| Formula | Symmetry | Theory | Result |
|---|---|---|---|
| cesium silver cerium chloride (CsAgCeCl6) | P-31c | r²SCAN+rVV10 | mean Bader charge (Cs) 0.90 e; mean Bader charge (Ag) 0.66 e; mean Bader charge (Ce) 2.22 e; mean Bader charge (Cl) -0.63 e |
| intermetallic HfCo4Ga | F-43m | r²SCAN | mean Bader charge (Hf) 1.57 e; mean Bader charge (Co) -0.39 e; mean Bader charge (Ga) 0.00 e |
| sodium uranium neptunium nitride (Na3U2NpN6) | C2/m | r²SCAN | mean Bader charge (Na) 0.84 e; mean Bader charge (U) 2.37 e; mean Bader charge (Np) 2.17 e; mean Bader charge (N) -1.57 e |
| intermetallic Ca2IrGa3 | P63/mmc | r²SCAN | mean Bader charge (Ca) 1.32 e; mean Bader charge (Ir) -1.65 e; mean Bader charge (Ga) -0.33 e |
| strontium manganese ruthenium oxide (Sr10MnRu4O20) | I4/mmm | r²SCAN+U | mean Bader charge (Sr) 1.60 e; mean Bader charge (Mn) 1.94 e; mean Bader charge (Ru) 1.84 e; mean Bader charge (O) -1.26 e |
| intermetallic Mg6AgGa | I4/mmm | r²SCAN | mean Bader charge (Mg) 0.65 e; mean Bader charge (Ag) -1.99 e; mean Bader charge (Ga) -1.93 e |
| dihafnium nitride (Hf2N) | I41/amd | r²SCAN | mean Bader charge (Hf) 1.06 e; mean Bader charge (N) -2.11 e |
| scandium rhenium carbide (Sc5Re2C7) | Cmmm | r²SCAN | mean Bader charge (Sc) 1.68 e; mean Bader charge (Re) 0.55 e; mean Bader charge (C) -1.36 e |
| rubidium magnesium plutonium selenide (RbMgPuSe3) | Cmcm | r²SCAN+rVV10 | mean Bader charge (Rb) 0.82 e; mean Bader charge (Mg) 1.63 e; mean Bader charge (Pu) 1.72 e; mean Bader charge (Se) -1.39 e |
| elpasolite Cs2LiEuCl6 | - | r²SCAN+rVV10 | mean Bader charge (Cs) 0.88 e; mean Bader charge (Li) 0.92 e; mean Bader charge (Eu) 1.98 e; mean Bader charge (Cl) -0.78 e |
| ZnCr2(SeO3)4 | Pc | r²SCAN+U | mean Bader charge (Zn) 1.41 e; mean Bader charge (Cr) 1.94 e; mean Bader charge (Se) 2.12 e; mean Bader charge (O) -1.15 e |
| intermetallic CaMnGa3 | I-4m2 | r²SCAN | mean Bader charge (Ca) 1.39 e; mean Bader charge (Mn) 0.38 e; mean Bader charge (Ga) -0.59 e |
| intermetallic TiNbPd2 | P4/mmm | r²SCAN | mean Bader charge (Ti) 1.27 e; mean Bader charge (Nb) 0.89 e; mean Bader charge (Pd) -1.08 e |
| Zn3SnS2F6 | P-3m1 | r²SCAN | mean Bader charge (Zn) 1.15 e; mean Bader charge (Sn) 2.83 e; mean Bader charge (S) -0.81 e; mean Bader charge (F) -0.78 e |
| S | P212121 | r²SCAN+rVV10 | mean Bader charge (S) 0.00 e |
| Ba3Pd2As2 | Immm | r²SCAN+rVV10 | mean Bader charge (Ba) 1.25 e; mean Bader charge (Pd) -0.64 e; mean Bader charge (As) -1.24 e |